Calculated properties

compound & symmetry & case & theory & remark & result \\
\hline
rhombohedral Sn$_7$S$_5$Se$_2$ & R-3m, rhombohedral & - & PET-OMAD-S (machine-learned potential) & - & shear modulus (Hill average) 24.28 GPa; Young's modulus (Hill average) 63.91 GPa; elastic constant C11 90.25 GPa; elastic constant C12 33.45 GPa; elastic constant C13 50.22 GPa; elastic constant C33 72.77 GPa \\
monoclinic Zr$_6$Co$_2$N & P2$_1$/c, monoclinic & - & r2SCAN & - & formation energy -0.57 eV/atom \\
tetragonal Y$_5$Mg$_4$Zn & P4/mmm, tetragonal & - & r2SCAN & - & elastic constant (C11) 69.3 GPa; elastic constant (C12) 33.8 GPa; elastic constant (C13) 39.7 GPa; elastic constant (C33) 60.7 GPa; elastic constant (C44) 48.2 GPa; elastic constant (C66) 41.3 GPa \\
Hf2Pd3Cu2 & C2/m & - & r2SCAN & - & electrons per atom (filled shells, Hf 5d) 3.0; band centre from the Fermi level (filled shells, Hf 5d) -3.02 eV; electrons per atom (filled shells, Pd 4d) 9.2; band centre from the Fermi level (filled shells, Pd 4d) -3.71 eV; electrons per atom (filled shells, Cu 3d) 9.7; band centre from the Fermi level (filled shells, Cu 3d) -3.32 eV \\
tetragonal CaCu$_2$O$_4$ & I4$_1$/a, tetragonal & iron replacing copper (FeCu) & r²SCAN with HSE06 band edges & - & zero phonon line (hole capture at charge 0) 1.62 eV; relaxation energy (hole capture at charge 0) 0.14 eV; emission peak if radiative (hole capture at charge 0) 1.49 eV; emission width at 300 K (hole capture at charge 0) 0.20 eV \\
rhombohedral Sc$_2$GeI$_2$ & R-3m, rhombohedral & - & HSE06 & - & theoretical least direct gap 1.18 eV; theoretical band gap with spin-orbit coupling 0.26 eV; theoretical least direct gap with spin-orbit coupling 1.17 eV \\
rhombohedral AuTaBr$_6$ & R-3, rhombohedral & external pressure of 2 GPa & GLLB-SC & - & electron effective mass 0.75 m_e \\
tetragonal Rb$_2$VCl$_4$ & I4/mmm, tetragonal & - & HSE06 & - & sizes of the largest moments within atomic spheres (V) 2.49 μB \\
TaWNi6 & Pmm2 & - & r2SCAN & - & density 12.64 g/cm³; energy above competing phases -2 meV/atom; cohesive energy 5.69 eV/atom; states at Fermi level 0.56 per eV per atom \\
tetragonal K$_2$TaO$_3$F & I4mm, tetragonal & - & r2SCAN & - & electrons per atom (filled shells, F 2p) 5.7; band centre from the valence band top (filled shells, F 2p) -3.56 eV \\
orthorhombic Na$_3$AlAs$_2$ & Ibam, orthorhombic & - & r2SCAN & - & electron Frohlich coupling 0.936; electron polaron binding 20 meV; electron polaron mass 0.21 m_e; mean longitudinal polar phonon 21 meV \\
NdAlO3 & R-3c & at 300 K & r2SCAN & - & cubic forces at classical thermal displacements percent of harmonic 12; four phonon percent of heat carrying phonons scattering 11; tunnelling percent of conductivity 8 \\
tetragonal La$_2$HfRh$_3$As$_4$ & P-4m2, tetragonal & - & r2SCAN & - & states at Fermi level with spin-orbit coupling 0.28 per eV per atom \\
Ta3B4 on Ge(001) & - & - & r²SCAN with HSE06 band edges & this method failed its lab check & electron barrier 0.62 eV; hole barrier 0.03 eV \\
RbK3Cd2Sn2 & Pm & - & r2SCAN & - & volume 38.9 Å³/atom \\
tetragonal Cu$_2$HgO$_4$ & I4$_1$/a, tetragonal & - & r2SCAN & - & quadrupole coupling size (O) 6.54 MHz; highest NQR line (O) 1.89 MHz \\